Simulation summary

formula, space group, system, method, remark, result
MoTiC, #109, -, DFT-HSE06, -, mean density of states in a window of roughly ±0.2 eV centred on EF 0.448 states/eV per atom
CuAg₂AsTe₄, #82, "+2% biaxial strain in the (110) plane, other dimensions held", TM, -, mean density of states in a window of roughly ±0.2 eV centred on EF 0.298 states/eV per atom
PdBaSiGe₂, #107, "+3% biaxial strain in the (100) plane, other dimensions held", MS0, -, mean density of states in a window of roughly ±0.2 eV centred on EF 0.386 states/eV per atom; strain-induced change in total energy 18.41 meV per atom; average in-plane stress (σxx + σyy)/2 (tensile > 0) 4.259 GPa
TaNi2B4, Immm, at 1.5 GPa, DFT-HSE06, -, mean density of states in a window of roughly ±0.2 eV centred on EF 0.251 states/eV per atom
In₂Cu₂Sb (100) surface, #12, 12.9 Å film, TASK, -, mean density of states in a window of roughly ±0.2 eV centred on EF 0.384 states/eV per atom
Ta4GaSi, I422, -, DFT-HSE06, -, mean density of states in a window of roughly ±0.2 eV centred on EF 0.418 states/eV per atom
InV₄MgN₂, #187, -, DFT-PBEsol, -, mean density of states in a window of roughly ±0.2 eV centred on EF 0.737 states/eV per atom; Hill-averaged shear modulus GH 97.62 GPa; modulus of elasticity (Hill average) 239.3 GPa; elastic stiffness constant C11 287.4 GPa; elastic stiffness constant C12 64.70 GPa; elastic stiffness constant C13 85.73 GPa
Ru₃WSi₄, #146, +2.25% shear strain between [11-20] and [1-100], r2SCAN+SOC, -, mean density of states in a window of roughly ±0.2 eV centred on EF 0.523 states/eV per atom; strain-induced change in total energy 2.582 meV per atom; shear stress 2.735 GPa
tungsten tetraboride, #71, -, TM, -, mean density of states in a window of roughly ±0.2 eV centred on EF 0.084 states/eV per atom
TiSrSb, #139, +0.5% biaxial strain in the (110) plane, DFT-HSE06, -, mean density of states in a window of roughly ±0.2 eV centred on EF 0.610 states/eV per atom; strain-induced change in total energy 0.466 meV per atom; average in-plane stress (σxx + σyy)/2 (tensile > 0) 0.509 GPa
Sn₃PtLa, #107, -, DFT-HSE06, -, mean density of states in a window of roughly ±0.2 eV centred on EF 0.227 states/eV per atom
Bi₂Rb₃Cs₃, -, "(112̄0) thin film, about 10 Å thick", optB88-vdW, -, mean density of states in a window of roughly ±0.2 eV centred on EF 0.831 states/eV per atom
AlCu₂Pt (100) surface, #119, 7.5 Å film, HISS, -, mean density of states in a window of roughly ±0.2 eV centred on EF 0.280 states/eV per atom
PtRhWV, #47, +1.5% shear strain between [100] and [001], DFT-r2SCAN, -, mean density of states in a window of roughly ±0.2 eV centred on EF 0.517 states/eV per atom; average Fermi velocity 5.995 10⁵ m/s; strain-induced change in total energy 1.828 meV per atom; shear stress 2.735 GPa
Pt₇Ru₂, #162, -, DFT-HSE06, -, mean density of states in a window of roughly ±0.2 eV centred on EF 1.064 states/eV per atom; Hill-averaged shear modulus GH 83.65 GPa; modulus of elasticity (Hill average) 229.0 GPa; elastic stiffness constant C11 394.5 GPa; elastic stiffness constant C12 267.8 GPa; elastic stiffness constant C13 208.2 GPa
MnP-type NiSi, Pnma, +6.75% shear strain between [001] and [010], DFT (LDA), -, mean density of states in a window of roughly ±0.2 eV centred on EF 0.310 states/eV per atom
W₃Nb, #71, at 4 GPa, DFT-r2SCAN, -, mean density of states in a window of roughly ±0.2 eV centred on EF 0.370 states/eV per atom; average Fermi velocity 8.115 10⁵ m/s
ZnCuAuRh, #47, -, DFT-PBEsol, -, "mean density of states in a window of roughly ±0.2 eV centred on EF 0.562 states/eV per atom; average Fermi velocity 4.254 10⁵ m/s; Hill-averaged shear modulus GH 56.44 GPa; modulus of elasticity (Hill average) 153.6 GPa; Drude ħω_p (rms average over x, y and z) 5.356 eV; ⟨ρλ⟩ (orientational average) 9.792 10⁻¹⁶ Ω m²"
TiTaFeCo, F-43m, -1% biaxial strain in the (001) plane, DFT-PBEsol, -, mean density of states in a window of roughly ±0.2 eV centred on EF 0.898 states/eV per atom; average Fermi velocity 3.057 10⁵ m/s; spin polarization around the Fermi energy 34.15 %; maximum atom-resolved spin moment 0.987 μ_B; MAE per atom (> 0 for easy axis) -0.020 meV per atom; Ku -0.238 MJ/m³
CoRu₃Hf₄, #47, +1% biaxial strain in the (001) plane, PBEsol+SOC, -, mean density of states in a window of roughly ±0.2 eV centred on EF 0.549 states/eV per atom; maximum atom-resolved spin moment 0.487 μ_B; maximum magnitude of the site-projected orbital moment 0.036 μ_B
GaCr₆Ge, #200, -, DFT-r2SCAN, -, mean density of states in a window of roughly ±0.2 eV centred on EF 0.743 states/eV per atom
Zn₄PtIr₂, #65, -, DFT-PBEsol, -, mean density of states in a window of roughly ±0.2 eV centred on EF 0.431 states/eV per atom; Hill-averaged shear modulus GH 67.89 GPa; modulus of elasticity (Hill average) 181.3 GPa; νH 0.335; polycrystalline P-wave velocity 4.509 km/s; aggregate shear-wave velocity VS 2.246 km/s
cubic perovskite NbSrO₃, #221, at 5 GPa, DFT-r2SCAN, -, mean density of states in a window of roughly ±0.2 eV centred on EF 0.232 states/eV per atom
L12 Pt₃Ti, #221, -, DFT-r2SCAN, -, mean density of states in a window of roughly ±0.2 eV centred on EF 0.353 states/eV per atom; average Fermi velocity 2.838 10⁵ m/s
GaIn₂Zr, #139, -, DFT-PBEsol, -, mean density of states in a window of roughly ±0.2 eV centred on EF 0.307 states/eV per atom; average Fermi velocity 7.078 10⁵ m/s; Hill-averaged shear modulus GH 63.61 GPa; modulus of elasticity (Hill average) 156.2 GPa; elastic stiffness constant C11 162.0 GPa; elastic stiffness constant C12 89.81 GPa
PdZr₂Ge₂ (100) surface, #127, 9.9 Å film, DFT-r2SCAN, -, mean density of states in a window of roughly ±0.2 eV centred on EF 0.652 states/eV per atom
Ti2Mn2VNiAl2, P-4m2, -, DFT-PBEsol, doubtful, mean density of states in a window of roughly ±0.2 eV centred on EF 0.921 states/eV per atom; maximum atom-resolved spin moment 2.027 μ_B
In₃Te₄, #166, +3% uniaxial strain along [0001], rVV10, -, mean density of states in a window of roughly ±0.2 eV centred on EF 0.244 states/eV per atom; strain-induced change in total energy 2.676 meV per atom; uniaxial stress σ (positive in tension) 0.856 GPa
In₆PtSr₂ (101̄0) surface, #164, 11.4 Å film, HSEsol, doubtful, mean density of states in a window of roughly ±0.2 eV centred on EF 0.386 states/eV per atom
Ag₃Ba₂P, #25, -, DFT-HSE06, -, mean density of states in a window of roughly ±0.2 eV centred on EF 0.369 states/eV per atom
IrBa, #63, -, DFT-r2SCAN, -, mean density of states in a window of roughly ±0.2 eV centred on EF 0.516 states/eV per atom; relative energy vs. the R3̄m polymorph -7.37 meV per atom
Nb₄C₃N, #65, -, r2SCAN+SOC, -, mean density of states in a window of roughly ±0.2 eV centred on EF 0.273 states/eV per atom